Calculated properties

GeNi3Zr2 (P63/mmc) by r2SCAN meta-GGA => ħω_p 2.61 eV, square root of the mean-square Fermi velocity 2.18 ×10⁵ m/s, interconnect figure of merit ρλ 17.4 ×10⁻¹⁶ Ω m², smallest intraband plasma frequency 2.30 eV, maximum plasma energy ħω_p 2.76 eV, ρλ product along the best axis 14.9 ×10⁻¹⁶ Ω m²
GeNbTa (Fmmm) by DFT (PBEsol) => average DOS within approximately ±0.2 eV of the Fermi level 0.635 states/eV per atom, isotropically averaged Drude plasma energy 3.284 eV, ρ × λ (directional average) 16.48 10⁻¹⁶ Ω m²
C2ScZr3 (P-3m1) by r2SCAN meta-GGA => cell volume per atom 17.6 Å^3/atom
Ba3Pt2Sb3 (Cmcm) by r2SCAN+rVV10 => G-modulus 25.2 GPa, E 64.8 GPa, transverse contraction ratio 0.29, ρ 7.77 g/cm^3, hydrostatic bulk modulus 49.9 GPa, universal elastic anisotropy index 0.36
O6Ra2Sc2Sr (I4/mmm) by r2SCAN meta-GGA => electron density-of-states effective mass 2.5 m0, conduction-band effective DOS at 300 K 9.8e+19 cm^-3, energy separation to the next conduction band 1.28 eV, hole effective mass mp* 1.5 m0, DOS effective mass m*_DOS (holes) 2.5 m0, valence band effective density of states Nv at 300 K 9.7e+19 cm^-3
MgSn3 (I4/mmm) by r2SCAN meta-GGA => unscreened Drude plasma frequency ħω_p 8.64 eV, smallest principal Drude plasma energy ħω_p 8.26 eV, first (lowest) plasmon energy 13.26 eV, plasmonic figure of merit −ε′/ε″ at 633 nm 1.3, solar energy absorption of an opaque layer 16 %, T_vis of a 10 nm film 10 %
SrGe2O5 (P-1), at 300 K by r2SCAN meta-GGA => κ_lat (a axis) 4.3 W m⁻¹ K⁻¹, lattice thermal conductivity κl in the b direction 4.6 W m⁻¹ K⁻¹, c-axis phonon thermal conductivity kph 5.5 W m⁻¹ K⁻¹
Pb5S6Sr (C2/m) by r2SCAN+rVV10 => valence-band hole effective mass at an angle of 3° to c 0.26 m0, hole effective mass at 3° from the a* axis 0.41 m0, mh* (∥ b) 0.48 m0
pseudobrookite iron(III) titanate, temperature: 300, grain: 50 by DFT (PBEsol) (remark: without scattering by spins) => κL in the highest-conductivity direction (BTE, PBEsol, 300 K) 7.09 W m⁻¹ K⁻¹, κl,avg (300 K, isotopically pure, BTE, PBEsol) 6.27 W m⁻¹ K⁻¹, a-axis lattice thermal conductivity at 300 K (BTE, PBEsol) 6.10 W m⁻¹ K⁻¹, κph,b (300 K, PBEsol BTE) 5.59 W m⁻¹ K⁻¹, PBEsol phonon thermal conductivity in the c direction at 300 K from the Boltzmann transport equation 7.09 W m⁻¹ K⁻¹
BCaO4Y (Pnma), Y 3d core level, reference: yttrium, in space group 194 by r2SCAN meta-GGA => binding energy below the valence band edge 154.75 eV, XPS chemical shift -1.05 eV, initial-state CLS -3.65 eV, final-state screening contribution to the chemical shift 2.60 eV
Co3Fe5 (Im-3m) by r2SCAN meta-GGA => d(log moment)/d(log volume) 0.41, hydrostatic bulk modulus 200 GPa
CaSi3Sr (Cmcm) by r2SCAN meta-GGA => Ca quadrupolar coupling magnitude 0.281 MHz, max. NQR freq. (Ca) 0.055 MHz
MgSe2Zn (Pmc21), (100) face, ZnSe-terminated, with MgSe beneath, from the bulk band edges by r2SCAN+rVV10 => conduction band minimum below the vacuum level 4.01 eV
Cs2PdSe8 (I41/acd) by B3LYP => formation energy per atom -0.60 eV/atom
Bi2O6Sr (P-31m), [11-20] axis strained by +3%, remaining dimensions unchanged by DD-r2SCANH => calculated direct band gap 3.286 eV, median optical transition energy 9.149 eV
vanadium(III) oxyfluoride (VOF) (P21), at a temperature of 300 K by r2SCAN+U => third- to second-order force ratio F3/F2 in percent at classical thermal displacements 16, percentage share of four-phonon interactions in the scattering of heat-conducting phonons 4, percentage of κ_lat carried by phonon coherences 4
ScCu3Ga2 (P63/mmc), neutral Ga interstitial, 36-atom cell by DFT-LDA => average DOS within approximately ±0.4 eV of the Fermi level 0.340 states/eV per atom
AgPd2F11 (Ibam) by r2SCAN+rVV10 => in-plane effective electron mass m*e,∥ 13 m0, electron density-of-states effective mass 9.2 m0, conduction-band effective DOS at 300 K 7e+20 cm^-3, energy separation to the next conduction band 0.00 eV, hole effective mass mp* 11 m0, hole effective mass parallel to the layers 11 m0
1T-platinum ditelluride by WC => average DOS within approximately ±0.2 eV of the Fermi level 0.420 states/eV per atom, mean magnitude of the group velocity on the Fermi surface 5.131 10⁵ m/s
Cu2Ge2Sr (I4/mmm), (101) face, terminated by half a plane of Sr, with Cu beneath by r2SCAN meta-GGA => surface energy per unit area 1.04 J m⁻²
Ca2CuIrN2 (Pmmm) by r2SCAN meta-GGA => cell volume per atom 15.9 Å^3/atom
Hf2S2SeTe (Pm) by rev-vdW-DF2 => cell volume per atom 25.0 Å^3/atom
H2NNdO5 (P-1) by r2SCAN+rVV10 (remark: 4f moments left out) => magnetization M 0.00 μB/atom
C12H12FN5O3 (P-1) by r2SCAN+rVV10 => effective mass of electrons 11.00 m0